Computed values

1. SnSbSe3 (P21/m, monoclinic), (001) surface, terminated by 2 Se, with Sb beneath: r2SCAN+rVV10 work of cleavage 21.3 meV Å⁻², direction-averaged surface stress (tensile positive) 0.1 N/m
2. C4H6DyFO6 (C2/m, monoclinic), (001) surface, terminated by 2 H, with O and 2 O beneath: r2SCAN+rVV10 (remark: 4f levels left out) work of cleavage 41.1 meV Å⁻², filled surface-state position with respect to the VB maximum 0.14 eV, direction-averaged surface stress (tensile positive) 0.5 N/m